Computed values

We ran r2SCAN on trigonal Ba$_{3}$YPd$_{2}$O$_{9}$ (space group No. 164) and found that its hull distance is 58 meV atom⁻¹, its atomisation energy per atom is 5.03 eV/atom, its N(E$_{F}$) is 0.55 per eV per atom, its γ$_{band}$ is 19.5 mJ/(mol K²) and its ρ$_{calc}$ is 6.76 g/cm³.
We ran r²SCAN+rVV10 on monoclinic Y$_{4}$BiAsTe$_{2}$ (space group No. 10) and found that its hull distance is 29 meV atom⁻¹, its atomisation energy per atom is 5.05 eV/atom, its N(E$_{F}$) is 0.41 per eV per atom, its γ$_{band}$ is 7.76 mJ/(mol K²), its ρ$_{calc}$ is 6.54 g/cm³ and its heat of formation with spin-orbit effects included is -1.542 eV/atom.
When hexagonal LaCl$_{3}$ is calculated with r²SCAN+rVV10, the isochoric heat capacity C$_{V}$ at T = 50 K is 28.4 J/(mol K), the isochoric heat capacity C$_{V}$ at T = 100 K is 65.2 J/(mol K), the isochoric heat capacity C$_{V}$ at T = 200 K is 88.8 J/(mol K), the isochoric heat capacity C$_{V}$ at T = 298 K is 94.4 J/(mol K), the isochoric heat capacity C$_{V}$ at T = 600 K is 98.4 J/(mol K) and the isochoric heat capacity C$_{V}$ at T = 1000 K is 99.2 J/(mol K). In experiments on it, the heat capacity is 98.13 J/(mol K) (298 K).
We ran r²SCAN+U on trigonal Ba$_{3}$TiNb$_{2}$O$_{9}$ (space group No. 164) and found that its isochoric heat capacity C$_{V}$ at T = 50 K is 50 J/(mol K), its isochoric heat capacity C$_{V}$ at T = 100 K is 134 J/(mol K), its isochoric heat capacity C$_{V}$ at T = 200 K is 253 J/(mol K), its isochoric heat capacity C$_{V}$ at T = 298 K is 308 J/(mol K), its isochoric heat capacity C$_{V}$ at T = 600 K is 356 J/(mol K) and its isochoric heat capacity C$_{V}$ at T = 1000 K is 368 J/(mol K).
When a-As$_{13}$Te$_{87}$ is calculated with r²SCAN+rVV10 (remark: a learned potential made the glass), the phonon entropy S$_{ph}$ (T = 300 K) is 6.11 k_B per atom and the zero point energy E$_{ZP}$ is 17.1 meV atom⁻¹.
When orthorhombic YFe$_{2}$AsN (space group No. 63) is calculated with r2SCAN, the hull distance is 27 meV atom⁻¹, the atomisation energy per atom is 5.02 eV/atom, the N(E$_{F}$) is 0.27 per eV per atom, the γ$_{band}$ is 3.15 mJ/(mol K²) and the ρ$_{calc}$ is 6.83 g/cm³.
We ran r2SCAN on cubic Cu$_{6}$MgO$_{8}$ (space group No. 225) and found that its hull distance is 16 meV atom⁻¹, its atomisation energy per atom is 4.19 eV/atom, its N(E$_{F}$) is 0.17 per eV per atom, its γ$_{band}$ is 5.9 mJ/(mol K²) and its ρ$_{calc}$ is 4.86 g/cm³.
We ran r²SCAN+U on triclinic K$_{3}$Ag$_{2}$CoF$_{9}$ (space group No. 2) and found that its hull distance is 14 meV atom⁻¹, its N(E$_{F}$) is 0.09 per eV per atom, its γ$_{band}$ is 3.1 mJ/(mol K²) and its ρ$_{calc}$ is 4.08 g/cm³.
When trigonal AgMn$_{2}$Cl$_{6}$ (space group No. 162) is calculated with r²SCAN+U, the hull distance is 13 meV atom⁻¹, the N(E$_{F}$) is 0.50 per eV per atom, the γ$_{band}$ is 10.62 mJ/(mol K²) and the ρ$_{calc}$ is 3.53 g/cm³.
We ran a learned potential, harmonic, at constant volume, without any electrons' part, on a structure that the potential relaxed and DFT didn't on Ca2PN3 (space group Cmce) and found that its harmonic heat capacity at 298 K by a learned potential is 102.6 J/(mol K).
We ran r2SCAN on Sc2HfZr (space group R3m) and found that its hull distance is 69 meV atom⁻¹, its atomisation energy per atom is 4.97 eV/atom, its N(E$_{F}$) is 1.15 per eV per atom, its γ$_{band}$ is 10.84 mJ/(mol K²), its ρ$_{calc}$ is 6.35 g/cm³ and its heat of formation with spin-orbit effects included is 0.053 eV/atom.
When trigonal AlTiNS$_{2}$ (space group No. 164) is calculated with PET-MAD, harmonic, at constant volume, on a structure that the potential relaxed and DFT didn't, the harmonic heat capacity at 298 K by a learned potential is 98.5 J/(mol K).